First-principles data

[r²SCAN] LaYPtGa in Amm2, No. 38: interband imaginary permittivity ε″ at 3 eV = 9.4, interband imaginary permittivity ε″ at 5 eV = 8.3
[r²SCAN] MgRhPdSn in F-43m, No. 216: interband imaginary permittivity ε″ at 3 eV = 8.6, interband imaginary permittivity ε″ at 5 eV = 6.2
[r²SCAN] BaLaB12 in P4/mmm, No. 123: interband imaginary permittivity ε″ at 0.5 eV = 14, interband imaginary permittivity ε″ at 0.75 eV = 4.4, interband imaginary permittivity ε″ at 1 eV = 1.3, interband imaginary permittivity ε″ at 1.25 eV = 0.55, interband imaginary permittivity ε″ at 1.5 eV = 0.32, interband imaginary permittivity ε″ at 2 eV = 0.71
[r²SCAN] Sr5Ga6 in Cmmm: interband imaginary permittivity ε″ at 3 eV = 8.5, interband imaginary permittivity ε″ at 5 eV = 5.4
[r²SCAN] Cu4AuZn3 in Pmma, No. 51: interband imaginary permittivity ε″ at 0.5 eV = 117, interband imaginary permittivity ε″ at 0.75 eV = 40, interband imaginary permittivity ε″ at 1 eV = 22, interband imaginary permittivity ε″ at 1.25 eV = 14, interband imaginary permittivity ε″ at 1.5 eV = 10, interband imaginary permittivity ε″ at 2 eV = 6.1
[r²SCAN+rVV10] Ba5Ag2N2 in C2/m, No. 12: interband imaginary permittivity ε″ at 3 eV = 5.5, interband imaginary permittivity ε″ at 5 eV = 2.5
[r²SCAN] MgPd3Sn3 in R-3: interband imaginary permittivity ε″ at 3 eV = 10, interband imaginary permittivity ε″ at 5 eV = 7.9
[r²SCAN] Sc4Ir3Ag in P4/mmm, No. 123: interband imaginary permittivity ε″ at 3 eV = 7.9, interband imaginary permittivity ε″ at 5 eV = 15
[r²SCAN] Sr3MgZn8 in R3m, No. 160: interband imaginary permittivity ε″ at 0.5 eV = 131, interband imaginary permittivity ε″ at 0.75 eV = 68, interband imaginary permittivity ε″ at 1 eV = 47, interband imaginary permittivity ε″ at 1.25 eV = 36, interband imaginary permittivity ε″ at 1.5 eV = 29, interband imaginary permittivity ε″ at 2 eV = 18
[r²SCAN] CaLaPdGe2 in C2/m, No. 12: interband imaginary permittivity ε″ at 0.5 eV = 26, interband imaginary permittivity ε″ at 0.75 eV = 19, interband imaginary permittivity ε″ at 1 eV = 19, interband imaginary permittivity ε″ at 1.25 eV = 19, interband imaginary permittivity ε″ at 1.5 eV = 18, interband imaginary permittivity ε″ at 2 eV = 14
[r²SCAN] Ag8Zn3Ga2 in C2/m, No. 12: interband imaginary permittivity ε″ at 0.5 eV = 109, interband imaginary permittivity ε″ at 0.75 eV = 68, interband imaginary permittivity ε″ at 1 eV = 52, interband imaginary permittivity ε″ at 1.25 eV = 36, interband imaginary permittivity ε″ at 1.5 eV = 26, interband imaginary permittivity ε″ at 2 eV = 19
[r²SCAN] Mn3Rh in I4/mmm, No. 139: interband imaginary permittivity ε″ at 0.5 eV = 41, interband imaginary permittivity ε″ at 0.75 eV = 34, interband imaginary permittivity ε″ at 1 eV = 39, interband imaginary permittivity ε″ at 1.25 eV = 34, interband imaginary permittivity ε″ at 1.5 eV = 33, interband imaginary permittivity ε″ at 2 eV = 29
[r²SCAN] MgTiTa in P4/nmm: interband imaginary permittivity ε″ at 3 eV = 15, interband imaginary permittivity ε″ at 5 eV = 7.7
[r²SCAN] Sc3Mg2 in P4/mmm, No. 123: interband imaginary permittivity ε″ at 3 eV = 6.8, interband imaginary permittivity ε″ at 5 eV = 6.7
[r²SCAN+rVV10] La2InSe in Cmcm, No. 63: interband imaginary permittivity ε″ at 3 eV = 5.9, interband imaginary permittivity ε″ at 5 eV = 8.8
[r²SCAN] LaFe2C2 in Fddd, No. 70: interband imaginary permittivity ε″ at 3 eV = 12, interband imaginary permittivity ε″ at 5 eV = 9.3